DFT results

Crystal	Symmetry	Case	Theory	Remark	Result
Cu$_{3}$VTe$_{2}$S$_{2}$	Cmm2, no. 35	(1 1 0) surface, against: TiO2	HSE06, as a correction to r2SCAN+rVV10	-	E$_{vac}$ − E$_{VBM}$ (HSE06) 4.53 eV; E$_{vac}$ − E$_{C}$ (HSE06) 3.29 eV
KCuHfS3	Cmcm	(010) surface	HSE06, as a correction to r2SCAN+rVV10	about 2.1 eV more on a face of like energy	E$_{vac}$ − E$_{VBM}$ (HSE06) 2.72 eV; E$_{vac}$ − E$_{CBM}$ (HSE06, most stable face) 1.11 eV